Task: estimate the MACE-MPA-0 (machine-learned potential) result for Ca5Mg (P-62m).
Answer: unit cell volume (6 atoms) 230.3 Å³

Task: estimate the r²SCAN result for Zr₄As₃ (I4̄3d).
Answer: volume of the conventional unit cell 543.8 Å³ and number of formula units Z 4

Q: What does revPBE give for Sr₂SbVO₆ (Pm)?
A: The unit cell volume is 168.7 Å³ and the number of formula units Z is 1.

Q: What does SevenNet-l3i5 (machine-learned potential) give for gamma′-TiCo₃?
A: The conventional cell volume (4 atoms) is 46.75 Å³.

Task: estimate the r2SCAN+D3(BJ) result for Hf₅S₄Se₆ (C2/m).
Answer: unit cell volume (30 atoms) 719.9 Å³ and volume per atom 24.00 Å³

Q: What does r²SCAN give for SrCa₃PtO₆ (R3̄c)?
A: The unit-cell volume (hexagonal axes, Z = 6) is 877.1 Å³ and the volume per atom is 13.29 Å³.

Task: estimate the r²SCAN result for BaLaMn2O6 (Fm-3m).
Answer: unit cell volume (Z = 4) 474.4 Å³

Task: estimate the GGA-PBE result for Lu₃Sc₅S (P6̄2m).
Answer: unit cell volume (9 atoms) 217.0 Å³ and volume per atom 24.11 Å³

Q: What does GGA-PBEsol give for Pb₂CSn (P4̄m2)?
A: The volume of the unit cell is 105.0 Å³ and the number of atoms in the cell is 4.

Task: estimate the GGA-PBE result for rocksalt CdO.
Answer: unit cell volume 108.0 Å³, number of atoms in the cell 8 and volume per atom 13.50 Å³

Q: What does r2SCAN+rVV10 give for SmHgW2O8 (P-1)?
A: The unit cell volume (Z = 2) is 360.7 Å³.

Task: estimate the r2SCAN+U result for LiCrTcO4 (P21).
Answer: cell volume V (28 atoms) 285.0 Å³ and volume per atom 10.18 Å³

Task: estimate the BEEF-vdW result for Cs₂RbIrH₆ (Fm3̄m).
Answer: volume of the conventional unit cell 756.8 Å³ and number of atoms in the cell 40

Q: What does MACE-MPA-0 (machine-learned potential) give for ZrWGe (P4/nmm)?
A: The unit cell volume (6 atoms) is 107.1 Å³ and the volume per atom is 17.84 Å³.

Task: estimate the GGA-PBEsol result for V₄Nb₃ (I4/mmm).
Answer: unit cell volume (Z = 2) 209.4 Å³

Q: What does GGA-PBEsol give for double perovskite Ba₂ScSbO₆?
A: The unit cell volume (Z = 4) is 549.8 Å³.

Task: estimate the r²SCAN result for ZnSn3O7 (P-1).
Answer: unit cell volume (22 atoms) 258.5 Å³

Q: What does SevenNet-0 (machine-learned potential) give for ScIrAl2 (Cmcm)?
A: The volume of the conventional unit cell is 275.0 Å³ and the number of formula units Z is 4.

Q: What does PET-OMat (a learned potential that was trained on PBE), at its own relaxed structure and not DFT's give for zinc-blende ZnS (F-43m)?
A: The unit cell volume (Z = 4) is 161.7 Å³.

Task: estimate the PET-OMAD-S (machine-learned potential) result for Ag₃Cu (Pm3̄m).
Answer: volume of the unit cell (4 atoms) 61.43 Å³

Q: What does r2SCAN+rVV10 give for Pt₂Br₃F₅ (P2/c)?
A: The unit cell volume (Z = 2) is 364.2 Å³.

Q: What does GGA-PBEsol give for PtB (P3̄m1)?
A: The volume of the conventional unit cell is 45.62 Å³ and the number of atoms in the cell is 4.

Task: estimate the LDA result for IrSbTe (P2₁3).
Answer: cell volume (Z = 4) 263.3 Å³

Task: estimate the r²SCAN result for rhombohedral Bi (R-3m).
Answer: volume of the conventional unit cell (hexagonal axes, 6 atoms) 220.1 Å³ and volume per atom 36.69 Å³